## B3Cu2Ir4 (Amm2, #38)
DFT-r2SCAN results
iridium 5d occupation number per atom: 7.9
centroid of the occupied Ir 5d PDOS (EF = 0): -3.90 eV
copper 3d occupation number per atom: 9.8
centroid of the occupied Cu 3d PDOS (EF = 0): -2.73 eV
boron 2p occupation number per atom: 2.5
centroid of the occupied B 2p PDOS (EF = 0): -5.40 eV

## CeCrOS2 (C2/m)
DFT-r2SCAN results
oxygen 2p occupation number per atom: 4.7
centroid of the occupied O 2p PDOS (EF = 0): -4.88 eV
sulfur 3p occupation number per atom: 4.7
centroid of the occupied S 3p PDOS (EF = 0): -3.78 eV

## Mg2Ru5B4 (Pbam)
DFT-r2SCAN results
ruthenium 4d occupation number per atom: 7.4
centroid of the occupied Ru 4d PDOS (EF = 0): -2.79 eV
boron 2p occupation number per atom: 2.5
centroid of the occupied B 2p PDOS (EF = 0): -4.27 eV

## La3Rh2CuIn3 (P-62m)
DFT-r2SCAN results
copper 3d occupation number per atom: 9.7
centroid of the occupied Cu 3d PDOS (EF = 0): -3.18 eV
indium 5s occupation number per atom: 1.2
centroid of the occupied In 5s PDOS (EF = 0): -5.61 eV
indium 5p occupation number per atom: 2.1
centroid of the occupied In 5p PDOS (EF = 0): -2.29 eV